Calculated properties

crystal & symmetry & method & remark & result \\
\hline
rhombohedral Y16Mg3Pd4Al intermetallic & R3m & r²SCAN & - & unit cell volume (hexagonal axes) 1980 Å³; number of formula units Z 3; volume per atom 27.50 Å³ \\
Y2MgSb4 & P-4m2 & r2SCAN+rVV10 & - & unit cell volume 195.9 Å³; number of atoms in the cell 7 \\
orthorhombic rubidium potassium aluminum phosphide (RbK2AlP2) & Ibam & HSEsol & - & unit cell volume (Z = 4) 707.3 Å³ \\
cubic double perovskite strontium aluminum tantalate & - & HSE & - & unit cell volume (Z = 4) 470.8 Å³ \\
NaGaTe2 & I4/mcm & r2SCANh & - & unit cell volume 465.0 Å³; number of atoms in the cell 16 \\
trigonal Sn3CGe2 & P3m1 & GGA-PBEsol & - & unit cell volume (6 atoms) 144.9 Å³ \\
monoclinic Sr2Ca3Zn4 intermetallic & P2_1/c & r²SCAN & - & unit cell volume (Z = 2) 543.8 Å³; volume per atom 30.21 Å³ \\
BiInF8 & C2 & HSE06+D3 & - & unit cell volume 604.8 Å³; number of formula units Z 4 \\
triclinic Li3BiO(OH)4·2H2O & P-1 & r2SCAN+rVV10 & - & unit cell volume (Z = 2) 305.1 Å³; volume per atom 8.030 Å³ \\
Pt3CoO4 & Cc & PBE+U & - & unit cell volume (Z = 4) 388.8 Å³; volume per atom 12.15 Å³ \\
MoO(OH)2 & Cc & r2SCAN+D4 & - & unit cell volume 253.7 Å³; number of formula units Z 4 \\
trigonal protactinium palladium silicide (PaPdSi) & P3m1 & r²SCAN & - & unit cell volume 58.23 Å³; number of atoms in the cell 3 \\
monoclinic Ge5Te6 & C2/c & r²SCAN & - & unit cell volume (44 atoms) 1381 Å³; volume per atom 31.38 Å³ \\
tetragonal Na2AlBO4 & I-4 & r²SCAN & - & unit cell volume (Z = 2) 164.2 Å³ \\
rhombohedral NaLuP2O6 & R3 & r²SCAN & - & unit cell volume (hexagonal axes) 421.0 Å³; number of formula units Z 3; volume per atom 14.03 Å³ \\
triclinic Cd2SnGeBr8 & P-1 & rVV10 & - & unit cell volume 370.0 Å³; number of formula units Z 1 \\
triclinic cesium potassium lithium oxide (Cs3KLi4O4) & P1 & r²SCAN & - & unit cell volume 299.9 Å³; number of formula units Z 1 \\
orthorhombic Pd2Ga intermetallic & Pnma & PET-OMat (a learned potential that was trained on PBE), at its own relaxed structure and not DFT's & - & unit cell volume 180.5 Å³; number of formula units Z 4 \\
Cs2Rb4Be2O5 & C2/m & r²SCAN & - & unit cell volume (Z = 2) 527.3 Å³ \\
triclinic magnesium zinc indium selenide (MgZn2In2Se6) & P1 & PET-OMat-S+D3(BJ) (machine-learned potential) & - & unit cell volume (11 atoms) 285.1 Å³; volume per atom 25.92 Å³ \\
orthorhombic palladium platinum silicide (Pd5Pt3Si) & Imm2 & r²SCAN & - & unit cell volume (18 atoms) 265.3 Å³ \\
trigonal Al3PBi2 & P3m1 & GGA-PBEsol & - & unit cell volume 166.3 Å³; number of atoms in the cell 6; volume per atom 27.72 Å³ \\
TaMoS4 & Pm & r2SCAN+D4 & - & unit cell volume (Z = 1) 113.3 Å³; volume per atom 18.88 Å³ \\
tetragonal Be2SnGeAs4 & I-4 & mBEEF & - & unit cell volume 335.2 Å³; number of formula units Z 2; volume per atom 20.95 Å³ \\
cubic strontium palladium fluoride (SrPdF6) & Fm-3m & r²SCAN & - & unit cell volume 636.8 Å³; number of formula units Z 4 \\
cubic zirconium niobium nitride (Zr3NbN) & Pm-3m & r²SCAN & - & unit cell volume (5 atoms) 90.95 Å³ \\
rhombohedral InGa3SbP3 & R3m & GFN1-xTB (tight binding) & - & unit cell volume (hexagonal axes) 586.2 Å³; number of formula units Z 3; volume per atom 24.43 Å³ \\
tetragonal RuNiAl2 intermetallic & P4/mmm & r²SCAN & - & unit cell volume 50.35 Å³; number of atoms in the cell 4; volume per atom 12.59 Å³ \\
rhombohedral silver bismuth hafnium oxide (AgBiHf2O6) & R3 & r²SCAN & - & unit cell volume (hexagonal axes) 404.7 Å³; number of formula units Z 3 \\
monoclinic Sn2SeS3 & C2 & PET-OMat-S+D3(BJ) (machine-learned potential) & doubtful: it relaxed to a cell whose proportions differ from the given one's by over 8% & unit cell volume 327.1 Å³; number of formula units Z 2 \\
B2 YZn & - & revPBE & - & unit cell volume (2 atoms) 46.32 Å³ \\
tetragonal thallium mercury sulfide (Tl2HgS2) & I4/mmm & r2SCAN+rVV10 & - & unit cell volume (Z = 2) 300.5 Å³ \\